Simulation summary

* IrMo₃ in Pm-3n: LDA density of states within about 0.4 eV of the Fermi level 1.113 states/eV per atom
* β1-trinickel silicide, Be_{Ni} defect, 1 in 24: PBEsol density of states within about 0.4 eV of the Fermi level 0.452 states/eV per atom
* MoNbTe₈V₂ in Pmm2, Mn_{V} defect (site 1 of 2), 1 in 4: rVV10 (remark: doubtful: two programs disagree under rVV10) density of states within about 0.4 eV of the Fermi level 0.587 states/eV per atom, spin polarisation near the Fermi level 15.78 %, net spin moment of the cell 0.403 μB
* La5Sb3Br in P63/mcm, neutral Br-on-Sb antisite, 36-atom cell: BEEF-vdW density of states within about 0.4 eV of the Fermi level 0.898 states/eV per atom
* VNbO4 in Pmma, neutral V interstitial, 24-atom cell: HSE06 density of states within about 0.4 eV of the Fermi level 0.111 states/eV per atom, spin polarisation near the Fermi level 17.94 %, net spin moment of the cell 11.8 μB, largest spin moment on one atom 2.256 μB
* Co₈Ir₃Rh₅ in P3m1: rev-vdW-DF2 density of states within about 0.4 eV of the Fermi level 1.246 states/eV per atom, spin polarisation near the Fermi level -22.67 %, largest spin moment on one atom 1.763 μB
* MgPt₉Zr₂ in P4/mmm, -1% biaxial strain in the (110) plane: PBEsol density of states within about 0.4 eV of the Fermi level 0.508 states/eV per atom, energy relative to the unstrained cell 4.024 meV/atom, mean in-plane stress, positive in tension -4.226 GPa
* Ag₂AuIn in P-3m1, V_{Au}× defect, 36-atom cell: r2SCAN+SOC (remark: doubtful) density of states within about 0.4 eV of the Fermi level 0.275 states/eV per atom